Computed values

RbAuPb2 in #63 | r2SCAN | enthalpy of formation -0.30 eV atom⁻¹
HfZr12Zn3 in #123 | r2SCAN | enthalpy of formation -0.07 eV atom⁻¹
Rh9Ir2Cu in #123 | r2SCAN | enthalpy of formation 0.01 eV atom⁻¹
Mg16PoSe8S7 in #121, without spin polarization | r2SCANh | enthalpy of formation -1.52 eV atom⁻¹